DFT results

SCAN+rVV10 predicts that Ta2W3Mo2 in R-3m has a formation energy of -0.13 eV/atom.